vertical LaOCl/TiNBr heterostructure of monolayers by r2SCAN+rVV10 with HSE06 band edges (remark: this method failed a lab check: barrier for holes) → hole barrier from the lower sheet into the upper 1.10 eV